DFT results

According to r²SCAN, LaIrAl5 in P4/mmm has a wavelength at the reflectance minimum of 480 nm and a reflectivity at the bottom of the spectral dip of 45 %.
At the r²SCAN level, Ca2Pt3Si in P63/mmc shows a dNN(Pt–Si) of 2.58 Å and a dNN(Ca–Pt) of 3.00 Å.
At the r2SCAN+U level, In2Cr3O8 in C2/m shows a dNN(Cr–O) of 1.90 Å and a dNN(In–O) of 2.12 Å.
At the PET-OMat-S+D3(BJ) (machine-learned potential) level, the magnesium vanadium iodide MgVI₄ in R3̄m (+3.6% uniaxial strain parallel to [112̄0]) shows a strain energy per atom of 6.234 meV atom⁻¹ and an axial stress under uniaxial loading (tensile positive) of 1.666 GPa.
According to r2SCAN+rVV10, the Sr-Hf-Bi compound SrHfBi₂ in R3̄m has an ε′(633 nm) of 2.0 and an ε″(633 nm) of 9.3.
At the r2SCAN+SOC level, RhPO₄ (rhodium(III) phosphate) in Imma (remark: The undoped crystal's own electrons and holes change the coefficient by 10 μV/K or more up to 10¹⁸ per cm³ at 900 K, and the second set's often at heavier doping and lower temperature too. Those values hang on the gap, and on giving electrons and holes the same relaxation time. r2SCAN usually makes a gap too narrow. HSE06 gives these bands a gap of 3.14 eV) shows a thermopower S (undoped, a direction, 900 K) of 169 μV K⁻¹, a Seebeck tensor component Sbb at 900 K without doping of -839 μV K⁻¹ and a Seebeck coefficient along c at zero doping and T = 900 K of 71 μV K⁻¹.
At the HISS level, Ag₂HgGeS₂Te₂ in Fmm2 (remark: doubtful) shows a calculated min. direct gap of 0.945 eV.
At the r²SCAN level, the zirconium niobium nickel phosphide Zr₄NbNi₄P₄ in I4/m shows a volume-specific absorption cross-section σ_abs/V of a small sphere in H₂O (400–700 nm) of 13 μm²/μm³ and a volume-specific absorption cross-section σ_abs/V of a small sphere in H₂O (700–1350 nm) of 5.3 μm²/μm³.
At the r²SCAN level, Vac(Cr)⁰ in CrP₄ (chromium tetraphosphide) in C2/c (chromium-rich environment) shows a defect formation energy of 2.5 eV.
At the r2SCAN+SOC level, InSbTe₃ in P2₁/m (remark: The undoped crystal's own electrons and holes change the coefficient by 10 μV/K or more up to 10²⁰ per cm³ at 300 K, up to 10²¹ at 600 K and up to 10²¹ at 900 K, and the second set's often at heavier doping and lower temperature too. Those values, of which some even have their sign reversed, hang on the overlap, and on giving electrons and holes the same relaxation time. r2SCAN can close a real gap. HSE06 gives these bands no gap) shows an undoped electrical conductivity over relaxation time along the third principal axis at 300 K of 6.5 ×10¹⁸ per Ω m s, an undoped electrical conductivity over relaxation time along the third principal axis at 600 K of 11 ×10¹⁸ per Ω m s and an undoped electrical conductivity over relaxation time along the third principal axis at 900 K of 18 ×10¹⁸ per Ω m s.
According to r²SCAN, Ca2YNbO6 in C2/m has an effective mass of electrons along the crystallographic b axis of 0.59 m0, an electron effective mass along [001] of 0.91 m0 and an electron effective mass m* parallel to the reciprocal axis a* of 4.4 m0.
According to r2SCAN+rVV10, Na3PmTb2Te6 in C2/m has an E(VB) − E(VB−1) of 0.00 eV.